Calculated properties

When LaNi4P2 in P42/mnm is calculated with r2SCAN, the minimum Ni–P interatomic distance is 2.31 Å and the minimum La–P interatomic distance is 2.88 Å. We ran r²SCAN+rVV10 on K5H3Cl2 in C2/m, monoclinic and found that its minimum K–H interatomic distance is 2.62 Å and its minimum K–Cl interatomic distance is 3.15 Å. When Ce2PCl2 in P-3m1, trigonal is calculated with r²SCAN+rVV10, the minimum Ce–P interatomic distance is 2.90 Å and the minimum Ce–Cl interatomic distance is 2.91 Å. When C10H13N5OS in C2, monoclinic is calculated with r²SCAN+rVV10, the minimum H–N interatomic distance is 1.01 Å, the minimum C–H interatomic distance is 1.08 Å, the minimum C–N interatomic distance is 1.30 Å, the minimum C–O interatomic distance is 1.36 Å and the minimum C–S interatomic distance is 1.68 Å. We ran r2SCAN on Ca2Ag2Sn3 in Cmcm, orthorhombic and found that its minimum Ag–Sn interatomic distance is 2.77 Å, its minimum Ca–Ag interatomic distance is 3.31 Å and its minimum Ca–Sn interatomic distance is 3.33 Å. When La2USe5 in Pnma is calculated with r²SCAN+rVV10, the minimum U–Se interatomic distance is 2.81 Å and the minimum La–Se interatomic distance is 3.08 Å. We ran r²SCAN+rVV10 on C7H7ClN2S in P-1, triclinic and found that its minimum H–N interatomic distance is 1.01 Å, its minimum C–H interatomic distance is 1.08 Å, its minimum C–N interatomic distance is 1.33 Å, its dNN(C–C) is 1.38 Å, its minimum C–S interatomic distance is 1.70 Å and its minimum C–Cl interatomic distance is 1.74 Å. We ran r2SCAN on Ti2Co2Au in P4/mbm, tetragonal and found that its minimum Ti–Co interatomic distance is 2.46 Å and its minimum Co–Au interatomic distance is 2.68 Å. We ran r²SCAN+rVV10 on Sr7PoBr12 in R-3, rhombohedral and found that its minimum Sr–Br interatomic distance is 3.00 Å and its minimum Sr–Po interatomic distance is 3.34 Å. We ran r²SCAN+rVV10 on C6H9CdCl2N3S in P-1, triclinic and found that its minimum Cd–N interatomic distance is 2.33 Å and its minimum Cd–Cl interatomic distance is 2.48 Å. We ran r2SCAN on Sc3Np(BO3)4 in C2, monoclinic and found that its minimum B–O interatomic distance is 1.37 Å, its minimum Sc–O interatomic distance is 2.06 Å and its minimum Np–O interatomic distance is 2.44 Å. We ran r2SCAN on Mg2AgZnGa in P21/m and found that its minimum Zn–Ga interatomic distance is 2.53 Å, its minimum Ag–Ga interatomic distance is 2.69 Å and its minimum Mg–Zn interatomic distance is 2.73 Å. We ran r²SCAN+rVV10 on Ag6ReCl12 in R-3, rhombohedral and found that its minimum Re–Cl interatomic distance is 2.33 Å and its minimum Ag–Cl interatomic distance is 2.50 Å. When NaIn(CO3)2 in R-3, rhombohedral is calculated with r2SCAN, the minimum C–O interatomic distance is 1.28 Å, the minimum In–O interatomic distance is 2.16 Å and the minimum Na–O interatomic distance is 2.38 Å. We ran r2SCAN on LiY3S4 in Pm-3m and found that its minimum Li–S interatomic distance is 2.74 Å and its minimum Y–S interatomic distance is 2.74 Å. We ran r²SCAN+rVV10 on C7H5BrClNO2 in P1, triclinic and found that its minimum C–H interatomic distance is 1.08 Å, its minimum C–O interatomic distance is 1.21 Å, its minimum C–N interatomic distance is 1.32 Å, its dNN(C–C) is 1.38 Å, its minimum C–Cl interatomic distance is 1.73 Å and its minimum C–Br interatomic distance is 1.89 Å. When K2PuSbS4 in P2/m is calculated with r²SCAN+rVV10, the minimum Sb–S interatomic distance is 2.78 Å, the minimum Pu–S interatomic distance is 2.80 Å and the minimum K–S interatomic distance is 3.17 Å. When TlCu2O2(SeO4)2 in C2/m, monoclinic is calculated with r2SCAN, the minimum Se–O interatomic distance is 1.61 Å, the minimum Cu–O interatomic distance is 1.78 Å and the minimum Tl–O interatomic distance is 2.91 Å. When Ti5In2C3 in R-3m, rhombohedral is calculated with r2SCAN, the minimum Ti–C interatomic distance is 2.08 Å and the minimum Ti–In interatomic distance is 3.02 Å. When Mg2Pd3In in P-3m1, trigonal is calculated with r2SCAN, the minimum Mg–Pd interatomic distance is 2.72 Å and the minimum Pd–In interatomic distance is 2.77 Å. We ran r²SCAN+U on RbCdPuBr6 in P-31c and found that its minimum Cd–Br interatomic distance is 2.80 Å, its minimum Pu–Br interatomic distance is 2.89 Å and its minimum Rb–Br interatomic distance is 3.45 Å. We ran r2SCAN on La8CoAg2 in C2/m, monoclinic and found that its minimum La–Ag interatomic distance is 3.06 Å and its minimum La–Co interatomic distance is 3.06 Å. We ran r2SCAN on CdVO3F in P2_1/m, monoclinic and found that its minimum V–O interatomic distance is 1.62 Å, its minimum V–F interatomic distance is 2.13 Å and its minimum Cd–O interatomic distance is 2.21 Å. We ran r²SCAN+rVV10 on Rb5AsS4Cl2 in Amm2, orthorhombic and found that its minimum As–S interatomic distance is 2.17 Å, its minimum Rb–S interatomic distance is 3.21 Å and its minimum Rb–Cl interatomic distance is 3.25 Å. When P2TeO7 in P-1, triclinic is calculated with r²SCAN+rVV10, the minimum P–O interatomic distance is 1.50 Å and the minimum Te–O interatomic distance is 1.97 Å. When MgPd3Pt6 in P2_1/m, monoclinic is calculated with r2SCAN, the minimum Mg–Pt interatomic distance is 2.70 Å, the dNN(Pt–Pt) is 2.73 Å and the dNN(Pd–Pd) is 2.76 Å. We ran r2SCAN on Pd8Zn2S in Immm, orthorhombic and found that its minimum Pd–S interatomic distance is 2.30 Å, its minimum Pd–Zn interatomic distance is 2.68 Å and its dNN(Pd–Pd) is 2.69 Å. We ran r2SCAN on HfVW in Imma, orthorhombic and found that its minimum V–W interatomic distance is 2.62 Å and its minimum Hf–V interatomic distance is 3.07 Å. When Na5AgBr6 in C2/m is calculated with r²SCAN+rVV10, the minimum Ag–Br interatomic distance is 2.90 Å and the minimum Na–Br interatomic distance is 2.93 Å. When CuCdSnO4 in Imma, orthorhombic is calculated with r2SCAN, the minimum Cu–O interatomic distance is 2.00 Å, the minimum Sn–O interatomic distance is 2.07 Å and the minimum Cd–O interatomic distance is 2.16 Å. We ran r²SCAN+rVV10 on NaAg3ZrTe4 in P-43m and found that its minimum Zr–Te interatomic distance is 2.75 Å, its minimum Ag–Te interatomic distance is 2.82 Å and its minimum Na–Te interatomic distance is 2.97 Å. When CaNiGa6 in P4/mmm, tetragonal is calculated with r2SCAN, the dNN(Ga–Ga) is 2.41 Å, the minimum Ni–Ga interatomic distance is 2.47 Å and the minimum Ca–Ga interatomic distance is 3.19 Å.